Calculated properties

compound	space group	system	functional	remark	result
LaMg4Pd2	Cmmm	-	r2SCAN	-	unscreened Drude ħω_p 5.23 eV; unscreened plasma energy (minimum over polarisation directions) 4.45 eV; lowest-energy plasmon 9.80 eV; −ε1/ε2 at 633 nm 1.3; total solar absorptance of an opaque surface 27 %; visible transmittance T_vis at a film thickness of 10 nm 40 %
12H-Na2Ba6Cr2Ru2O17	-	-	r2SCAN	-	valence-band separation Ev1 − Ev2 within the VBM spin channel 0.00 eV
chalcopyrite CdGeP2	I-42d	neutral P vacancy, P-rich	r2SCAN	-	E_f (unrelaxed) 2.50 eV; variation of the total magnetic moment 0.8 Bohr magnetons
NaInTiF6	P312	-	HSE06	-	calculated largest energy gap near the Fermi level 3.541 eV; calculated E_LUMO − E_HOMO 3.541 eV
Au3GaSi	Cmcm	-	r2SCAN	-	Im ε_inter at ħω = 3 eV 8.6; Im ε_inter at ħω = 5 eV 5.8
Cd3ZnSe4	P-43m	-	r2SCAN	-	NLO coefficient d_powder 25.6 pm/V; max. d_SHG (all polarizations parallel) 34.9 pm/V; index of refraction (n) 2.555; Miller's ratio 0.152 pm/V
EuGa2	Imma	-	r2SCAN	-	elastic constant C44 45.6 GPa; elastic constant C55 48.4 GPa; elastic constant C66 49.4 GPa
AgCu3F9	P21	-	r²SCAN+U	-	ΔE_hull 49 meV per atom; density 5.00 g/cm3
Y3ScTe4	Cmmm	-	r²SCAN+rVV10	-	partial DOS of Y 4d states at EF per eV and Y atom 0.93; partial DOS of Sc 3d states at EF per eV and Sc atom 1.67; partial DOS of Te 5s states at EF per eV and Te atom 0.010; partial DOS of Te 5p states at EF per eV and Te atom 0.084
ZnMnWO6	P42nm	-	r²SCAN+U	-	rms thermal displacement of Zn atoms parallel to c at 298 K 0.063 Å; Zn RMS displacement ⊥ c at 298 K 0.084 Å; rms thermal displacement of Mn atoms parallel to c at 298 K 0.052 Å; Mn RMS displacement ⊥ c at 298 K 0.058 Å; rms thermal displacement of W atoms parallel to c at 298 K 0.051 Å; W RMS displacement ⊥ c at 298 K 0.055 Å
Mg2SnZnO4	P2/m	at 16 GPa	HSE06	-	longest Zn bond length in the first coordination shell 2.139 Å; ΔV/V0 -9.788 %
CoCu3Ga6	P3m1	-	r2SCAN	-	bulk modulus B 117 GPa
BaSrCu4V4O16	I-42d	-	r²SCAN+U	-	magnetic moment per atom 0.00 μB/atom
TiPt3Au2	Cmmm	-	PBEsol	-	bulk modulus B 229 GPa
Ba6As2SeS	P21/c	-	r²SCAN+rVV10	-	5p orbital population per Ba atom (occupied states) 6.0; VBM-referenced center of mass of the occupied Ba 5p partial DOS -14.39 eV; 4s orbital population per As atom (occupied states) 1.8; VBM-referenced center of mass of the occupied As 4s partial DOS -9.91 eV; 4p orbital population per As atom (occupied states) 4.9; VBM-referenced center of mass of the occupied As 4p partial DOS -1.93 eV
amorphous Si2N2O	-	In on Si's site	HSE06	this method missed its lab check in oxides; a learned potential made the glass; only 3 of 6 sites gave a value	spread (1σ) across sites of the vertical defect level above Ev for charge -2 to -1 1.47 eV